* monoclinic Cs3LaS6Y2 (Cm, no. 8): r2SCAN average distance from the Y site to its 6 nearest neighbors 2.788 Å